TiFe3Co2 in Cmmm | PET-OMat-S (machine-learned potential) | volume of the unit cell 144.3 Å³ | number of formula units Z 2
Al3GaGeO8 in Cm | SevenNet-l3i5 (machine-learned potential) | cell volume V 274.5 Å³ | number of atoms in the cell 26
SrYIr4 in F-43m | r2SCAN meta-GGA | cell volume 441.3 Å³ | number of formula units Z 4
CsDyMg2S4 in R-3m | r2SCAN+rVV10 | volume of the conventional unit cell (hexagonal axes) 564.7 Å³ | number of atoms in the cell 24